Formula & Space group & System & Theory & Remark & Result \\
\hline
MnF4 & I41md & - & r2SCAN+U & - & mean electron mass 4.90 m_e \\
Tc₂Ba₆ON₆ & R3̄ & - & r2SCAN meta-GGA & - & electrons outside the atoms per formula unit 0.29 \\
Ga₃Fe₂Ce & P6/mmm & - & DFT (PBEsol) & doubtful & computed band gap 0.00 eV \\
half-Heusler BiPdNd & - & conduction electrons & r2SCAN + spin-orbit coupling & The undoped crystal's own electrons and holes change the coefficient by 10 μV/K or more up to 10¹⁹ per cm³ at 300 K, up to 10²⁰ at 600 K and up to 10²⁰ at 900 K, and the second set's often at heavier doping and lower temperature too. Those values hang on the gap, and on giving electrons and holes the same relaxation time. In the DFT code and without spin-orbit coupling, HSE06 gives these bands a gap of 0.35 eV & highest power factor over relaxation time (300 K) 20 ×10¹⁰ W/(m K² s); highest power factor over relaxation time (600 K) 50 ×10¹⁰ W/(m K² s); highest power factor over relaxation time (900 K) 84 ×10¹⁰ W/(m K² s) \\
ScZrCu2Sn2 & P3m1 & - & r2SCAN meta-GGA & - & reflectance (450 nm) 47 %; reflectance (550 nm) 50 %; reflectance (633 nm) 52 %; reflectance (650 nm) 53 % \\
MgBa₂TeO₆ & Fm3̄m & conduction electrons & HSE06 + spin-orbit coupling & - & Seebeck coefficient at 900 K (doping 1e+18 per cm³) -506 μV/K; Seebeck coefficient at 900 K (doping 1e+19 per cm³) -310 μV/K; Seebeck coefficient at 900 K (doping 1e+20 per cm³) -134 μV/K \\
K2MgFeCl6 & C2/m & - & r2SCAN+U & - & hole mass (along b) 3.3 m_e; hole mass (normal to the ab plane) 3.4 m_e \\
AlInAg₂Te₄ & I4̄ & Sn on the In site & r2SCAN+rVV10 with HSE06 band edges & - & emission width at 300 K (hole capture at charge 0) 0.25 eV \\
MnRb₂P₂S₆ & P2₁/c & - & r2SCAN+rVV10 & - & vibrational free energy (50 K) 41 meV/atom; vibrational free energy (100 K) 36 meV/atom; vibrational free energy (200 K) 15 meV/atom; vibrational free energy (298 K) -15 meV/atom; vibrational free energy (600 K) -147 meV/atom; vibrational free energy (1000 K) -380 meV/atom \\
CaLaPd2Zn2 & P-3m1 & - & r2SCAN meta-GGA & - & resistivity times mean free path along worst axis 21.0 ×10⁻¹⁶ Ω m² \\
RhBaAs₂ & Cmcm & - & r2SCAN meta-GGA & - & volume 22.9 Å³/atom \\
Cs4TlI4Cl & I4 & +1.6% uniaxial strain along [100], other dimensions held & r2SCAN meta-GGA & - & lowest optical phonon at the zone centre (negative if imaginary) 23.91 cm⁻¹ \\
Ga₂NiPr & Cmmm & - & r2SCAN meta-GGA & - & field gradient Vzz (Ni) -3.03 ×10²¹ V/m²; field gradient's asymmetry (Ni) 0.15; quadrupole coupling size (Ni) 11.9 MHz; highest NQR line (Ni) 5.96 MHz \\
ZnK₄P₂ & R3̄m & at 300 kelvin & r2SCAN+rVV10 & - & lattice thermal conductivity within one 100 nm grain (a) 1.3 W/(m K); lattice thermal conductivity within one 100 nm grain (b) 1.3 W/(m K); lattice thermal conductivity within one 100 nm grain (c) 1.1 W/(m K) \\
ZrUBa₃S₆ & R3̄c & - & r2SCAN+rVV10 shifted to the HSE06 gap & - & refractive index at long wavelengths 3.21; electronic permittivity 10.3; refractive index at 589 nm 2.02; birefringence at long wavelengths 1.235; birefringence at 589 nm 0.763; onset of direct absorption at 1 per μm 0.87 eV \\
AlTaTi₂ & P4/mmm & - & DFT-LDA & - & density of states within about 0.2 eV of the Fermi level 1.013 states/eV per atom; mean Fermi velocity 3.420 10⁵ m/s \\